According to r2SCAN, Pr<sub>2</sub>CBr [P6<sub>3</sub>/mmc, no. 194] has a G-modulus of 40.2 GPa, a Young modulus of 101 GPa, a Poisson coefficient of 0.26, a density of 6.45 g/cc, a modulus of hydrostatic compression of 69.1 GPa and a universal anisotropy of 0.00.
At the linear response in r2SCAN level, TiNb<sub>6</sub>MoC<sub>8</sub> [Fm-3m, no. 225] (spin-orbit: if heavy) shows an electron-phonon coupling parameter λ<sub>el</sub>-ph of 0.85.
At the r2SCAN level, ZrRh7 [Fm-3m] shows a mean Bader atomic volume of zirconium of 11.3 Å^3 and a mean Bader atomic volume of rhodium of 14.9 Å^3.
According to PBEsol, Ti<sub>2</sub>GeC MAX phase [P6<sub>3</sub>/mmc, no. 194] has an enthalpy of formation of -0.91 eV/atom.
At the r2SCAN+rVV10 level, R-3m B6As(10-11) on Immm RbO(011) shows a work of separation (WoS) of 0.430 J m-2, a closest atomic contact across the interface of 3.43 Å and an interfacial dipole energy of 3.23 eV.
At the r2SCAN+U level, Zn<sub>2</sub>MnV<sub>3</sub>O<sub>8</sub> [C2/m, no. 12] shows a m<sub>e</sub>* of 1.30 m_e.
According to r2SCAN, the (010) surface of NbW5 [Cmmm] (ending in half a plane of NbW over 2 W) has a mean specific surface energy of 4.06 J m-2 and an average tensile surface stress (τ<sub>11</sub> + τ<sub>22</sub>)/2 of 2.7 N/m.
According to r2SCAN, Ag<sub>2</sub>InBSe<sub>4</sub> [I-4, no. 82] (remark: signs depend on the cell's orientation) has an ionic contribution to the Pockels coefficient r<sub>51</sub> of 0.38 pm/V, an ionic contribution to the Pockels coefficient r<sub>41</sub> of 1.46 pm/V, an ionic contribution to the Pockels coefficient r<sub>13</sub> of -0.02 pm/V and an ionic contribution to the Pockels coefficient r<sub>63</sub> of 0.46 pm/V.
At the r2SCAN level, the (10-11) In<sub>6</sub>WO<sub>12</sub> surface [R-3, no. 148] (terminated by InO<sub>2</sub> over In, from the bulk band edges) shows a surface electron affinity χ of 4.48 eV.
According to r2SCAN+rVV10, K<sub>2</sub>NaGaAs<sub>2</sub> [Ibam, no. 72] has an incompressibility of 26 GPa.
According to r2SCAN, Sr6RhGa [Amm2] has a formation energy relative to the convex hull of 74 meV/atom, a cohesive energy of the solid of 2.57 eV/atom and a density of 3.38 g/cc.
At the r2SCAN+rVV10 with HSE06 band edges level, Mg<sub>Ga</sub> in Sr<sub>2</sub>GaSiP [P2<sub>1</sub>/m, no. 11] (in the growth limit that most favours this defect) shows a formation energy E<sub>f</sub> of the defect with charge +1 for a Fermi level at the top of the valence band of 1.94 eV, a formation energy E<sub>f</sub> of the defect with charge 0 for a Fermi level at the top of the valence band of 1.16 eV and a formation energy E<sub>f</sub> of the defect with charge -1 for a Fermi level at the top of the valence band of 1.17 eV.
According to r2SCAN, BaLaMg2Ru [P4/mmm] has an unscreened intraband plasma energy of 4.30 eV, a minimum principal-axis bare plasma energy ħω_p,min of 3.73 eV, a lowest-energy plasmon of 11.55 eV, a solar absorptance α<sub>s</sub> (opaque) of 46 %, a VLT (10 nm film) of 35 % and a hyperbolic bandwidth of 0.00 eV.
According to r2SCAN, SmRh<sub>2</sub> [Fd-3m, no. 227] has a G-modulus of 59.9 GPa, a Young modulus of 160 GPa, a Poisson coefficient of 0.33, a density of 11 g/cc, a modulus of hydrostatic compression of 161 GPa and a universal anisotropy of 0.35.
At the r2SCAN level, CsRu<sub>2</sub>As<sub>2</sub> [I4/mmm, no. 139] shows an absorptive part of the interband relative permittivity at 0.5 eV of 12, an absorptive part of the interband relative permittivity at 0.75 eV of 8.1, an absorptive part of the interband relative permittivity at 1 eV of 9.1, an absorptive part of the interband relative permittivity at 1.25 eV of 5.4, an absorptive part of the interband relative permittivity at 1.5 eV of 5.0 and an absorptive part of the interband relative permittivity at 2 eV of 10.
According to r2SCAN, IrGe<sub>4</sub> [P3<sub>1</sub>21, no. 152] (600 K) has a third-order anharmonic force in classically sampled thermal configurations as a percent of the harmonic force of 25, a % of heat-carrying phonon scattering from 4ph processes of 9 and a coherence contribution to lattice thermal conductivity in percent of 12.
According to r2SCAN+rVV10, monolayer WS2 on Nb(110) has an unrelaxed work of adhesion of 1.887 J m-2, an interfacial spacing of 2.043 Å, a contact work function of 4.684 eV and a shift of the vacuum level caused by the 2D overlayer of -0.149 eV.
At the r2SCAN+rVV10 level, Sr3Rh [Cmcm] shows a G-modulus of 11.7 GPa, a Young modulus of 29.5 GPa, a Poisson coefficient of 0.27, a density of 4.15 g/cc, a modulus of hydrostatic compression of 20.0 GPa and a universal anisotropy of 0.39.
According to r2SCAN, Pd<sub>3</sub>Ge<sub>2</sub> [Cmcm, no. 63] has a volume of 15.8 A^3/atom.
According to r2SCAN, Cs<sub>3</sub>NaMoWO<sub>8</sub> [P3m1, no. 156] ((0001) biaxial strain, ε = +1%) has a lowest q = 0 optical phonon frequency ν<sub>opt</sub> (minus sign if imaginary) of 29.44 cm⁻¹, a mean high-frequency relative permittivity of 2.692, an orientationally averaged refractive index in the long-wavelength limit of 1.641 and a birefringence (n<sub>e</sub> − n<sub>o</sub>) of 0.033.
According to MGGAC, InGa<sub>3</sub>P<sub>4</sub> [Pm, no. 6] has a calculated E<sub>g</sub> (direct) of 2.032 eV.
At the r2SCAN level, SrCr<sub>6</sub>Ge<sub>6</sub> [Amm2, no. 38] shows a slope of ln(magnetic moment) vs. ln(volume) of 1.09 and a modulus of hydrostatic compression of 77.7 GPa.
According to PBEsol, W<sub>10</sub>AgAu [C2/m, no. 12] has a mean W-site bond distance (CN = 14) of 2.926 Å.
At the r2SCAN level, Sm<sub>3</sub>Co<sub>2</sub>Ge<sub>4</sub> [C2/m, no. 12] shows a principal component of the electric field gradient at the cobalt site of 4.76 ×10²¹ V/m², an asymmetry parameter of the electric field gradient at Co of 0.80, an abs(C<sub>Q</sub>) for Co of 48.3 MHz and a frequency of the uppermost Co NQR line of 9.66 MHz.